## LaMg2VN4 (Pmn21)
r²SCAN results
electron effective mass me* along the c direction: 2.0 m_e
electron effective mass along b: 3.1 m_e
effective mass of electrons along the crystallographic a axis: 3.3 m_e

## CsRbTiS3 (C2/m)
r2SCAN+rVV10 results
electron effective mass along b: 1.6 m_e
electron effective mass at 14° from the normal to the ab plane: 41 m_e

## Tl3Bi2Cl9 (P321)
r2SCAN+rVV10 results
conduction-band effective mass parallel to the ab plane: 1.0 m_e
electron effective mass me* along the c direction: 0.58 m_e

## rhombohedral CoAuS2 (R-3m)
r²SCAN results
conduction-band effective mass parallel to the ab plane: 0.67 m_e
electron effective mass me* along the c direction: 0.38 m_e

## rhombohedral LiTl2Np3O12 (R-3m)
r²SCAN results
conduction-band effective mass parallel to the ab plane: 34 m_e

## monoclinic cadmium pyrosulfate (P21/c)
r²SCAN results
electron effective mass at 4° from the normal to the ab plane: 0.64 m_e
electron mass transverse to that direction: 0.69 m_e

## tetragonal strontium pernitride (P42/mnm)
r²SCAN results
conduction-band effective mass parallel to the ab plane: 1.4 m_e
electron effective mass me* along the c direction: 0.81 m_e

## rhombohedral CeTh4O10 (R-3m)
r²SCAN results
conduction-band effective mass parallel to the ab plane: 7.4 m_e

## monoclinic MnSn2(BO3)2 (C2/m)
r2SCAN+U+rVV10 results
electron effective mass along b: 0.26 m_e
effective electron mass at 8° to the [101] direction: 0.66 m_e
effective electron mass at 23° to the [10−1] direction: 1.2 m_e

## orthorhombic CoPa2SnO8 (Cmmm)
r2SCAN+U results
electron effective mass me* along the c direction: 5.3 m_e
effective mass of electrons along the crystallographic a axis: 15 m_e

## monoclinic AgPSe4 (C2/c)
r2SCAN+rVV10 results
me* at 17° from a: 0.64 m_e
electron effective mass along b: 1.4 m_e
electron effective mass at 17° from the normal to the ab plane: 3.9 m_e

## trigonal Ga2Cr4O9 (P-3c1)
r2SCAN+U results
conduction-band effective mass parallel to the ab plane: 2.5 m_e
electron effective mass me* along the c direction: 48 m_e

## rhombohedral AgCdTeBr (R3m)
r2SCAN+rVV10 results
conduction-band effective mass parallel to the ab plane: 0.16 m_e
electron effective mass me* along the c direction: 0.17 m_e

## rhombohedral K2AgIn3F12 (R-3m)
r²SCAN results
conduction-band effective mass parallel to the ab plane: 0.59 m_e
electron effective mass me* along the c direction: 0.63 m_e

## rhombohedral SrPa(BO3)2 (R-3)
r²SCAN results
conduction-band effective mass parallel to the ab plane: 1.7 m_e
electron effective mass me* along the c direction: 2.1 m_e

## tetragonal NaErWMoO8 (I-4)
r²SCAN results
conduction-band effective mass parallel to the ab plane: 1.8 m_e

## rhombohedral Rb3Sc(OH)6 (R-3c)
r²SCAN results
conduction-band effective mass parallel to the ab plane: 0.56 m_e
electron effective mass me* along the c direction: 0.50 m_e

## monoclinic Pu4PCl5 (C2/m)
r2SCAN+rVV10 results
electron effective mass along b: 3.3 m_e
effective electron mass at 4° to the [10−1] direction: 18 m_e

## tetragonal RbBCl4 (P-421c)
r2SCAN+rVV10 results
conduction-band effective mass parallel to the ab plane: 0.93 m_e
electron effective mass me* along the c direction: 0.75 m_e

## orthorhombic Sr2PtO4 (Cmce)
r²SCAN results
electron effective mass me* along the c direction: 0.55 m_e
effective mass of electrons along the crystallographic a axis: 0.92 m_e

## orthorhombic SrPaS3 (Pnma)
r²SCAN results
electron effective mass along b: 5.2 m_e
effective mass of electrons along the crystallographic a axis: 19 m_e

## orthorhombic Ag2O(SeO4) (Pnnm)
r²SCAN results
electron effective mass me* along the c direction: 0.69 m_e
effective mass of electrons along the crystallographic a axis: 14 m_e
electron effective mass along b: 35 m_e

## Na2TlTbCl6 (R3)
r2SCAN+rVV10 results
conduction-band effective mass parallel to the ab plane: 5.4 m_e
electron effective mass me* along the c direction: 2.9 m_e

## trigonal BaPdUO6 (P-31c)
r²SCAN results
conduction-band effective mass parallel to the ab plane: 6.5 m_e
electron effective mass me* along the c direction: 12 m_e

## Rb3CuMg2Cl9 (C2/m)
r2SCAN+rVV10 results
electron effective mass along b: 2.2 m_e
me* (⊥ bc): 5.8 m_e
electron effective mass me* along the c direction: 34 m_e

## orthorhombic Ba5Fe4S11 (Pmn21)
r2SCAN+rVV10 results
electron effective mass me* along the c direction: 3.7 m_e

## Rb2Ba(SeO3)2 (R-3m)
r2SCAN+rVV10 results
conduction-band effective mass parallel to the ab plane: 2.4 m_e
electron effective mass me* along the c direction: 1.3 m_e

## PbBi2Ta2O9 (Cmcm)
r²SCAN results
electron effective mass along b: 0.34 m_e
electron effective mass me* along the c direction: 0.36 m_e
effective mass of electrons along the crystallographic a axis: 22 m_e

## monoclinic C10H16Br6In2P2 (Pm)
r2SCAN+rVV10 results
electron effective mass along b: 0.98 m_e
effective electron mass at 20° to the [10−1] direction: 2.0 m_e
effective electron mass at 13° to the [101] direction: 6.8 m_e

## rhombohedral KTlI2 (R-3m)
r2SCAN+rVV10 results
conduction-band effective mass parallel to the ab plane: 0.34 m_e
electron effective mass me* along the c direction: 1.2 m_e

## Sr3P6O6N8 (P-3)
r²SCAN results
conduction-band effective mass parallel to the ab plane: 0.83 m_e
electron effective mass me* along the c direction: 0.66 m_e

## orthorhombic Ba2As2S5 (Pca21)
r2SCAN+rVV10 results
electron effective mass along b: 0.33 m_e
effective mass of electrons along the crystallographic a axis: 0.51 m_e
electron effective mass me* along the c direction: 0.55 m_e